Ag2MnSnTe4 (space group I-42m) was studied in r2SCAN+rVV10, where its formation enthalpy equals -0.22 eV/atom.
tetragonal Ni<sub>9</sub>PtGe<sub>2</sub> (space group P4/mmm) was studied in r²SCAN, where its formation enthalpy equals -0.15 eV/atom.
Within r²SCAN, La11Pt4In9 (space group Cmmm) is found to have a formation enthalpy of -0.90 eV/atom.
Within LDA, trigonal Re<sub>3</sub>MoSe<sub>2</sub>Te<sub>6</sub> (space group P3m1) (remark: doubtful: it includes the strain energy of another functional's geometry) is found to have a formation enthalpy of 0.02 eV/atom.
hexagonal Sc<sub>6</sub>FeS<sub>2</sub> (space group P-62m) was studied in r²SCAN, where its formation enthalpy equals -0.82 eV/atom.
Within r²SCAN, orthorhombic ZrNi<sub>2</sub> (space group Cmcm) is found to have a formation enthalpy of -0.43 eV/atom.
monoclinic C<sub>3</sub>H<sub>7</sub>N<sub>9</sub>O (space group P2<sub>1</sub>/c) was studied in r2SCAN+rVV10, where its formation enthalpy equals -0.07 eV/atom.
Within r²SCAN, monoclinic Fr<sub>2</sub>Pb<sub>3</sub>O<sub>6</sub> (space group C2/m) is found to have a formation enthalpy of -1.14 eV/atom.
Within HSE06, La3RhS2 (space group I4/mmm) is found to have a formation enthalpy of -1.82 eV/atom.
Within rev-vdW-DF2, HfZrTi2Se2Te6 (space group Pm) (1 + 1 superlattice) is found to have a formation enthalpy of -0.89 eV/atom.
Within r²SCAN, orthorhombic Ga<sub>3</sub>AlP<sub>2</sub>N<sub>2</sub> (space group Pmm2) is found to have a formation enthalpy of -0.47 eV/atom.
Within r2SCAN+rVV10, C20H34N4O4S2 (space group P-1) is found to have a formation enthalpy of -0.26 eV/atom.